Computed values

Formula & Symmetry & Functional & Remark & Spin polarisation of a current along its best direction [%] & Largest altermagnetic splitting [eV] & Mean altermagnetic splitting [eV] \\
\hline
Co3Ni7 & C2/m & DFT (r2SCAN) & not an altermagnet & 0.00 & 0.00 & 0.000 \\
Fe$_{11}$O$_{16}$ & P2/m & r2SCAN+U & not an altermagnet & 0.00 & 0.00 & 0.000 \\
BaCu$_3$O$_4$ & P4/mmm & DFT (r2SCAN) & - & 0.00 & 0.00 & 0.000 \\
CdNi2O4 & I41/amd & r2SCAN+U & not an altermagnet & 0.00 & 0.00 & 0.000 \\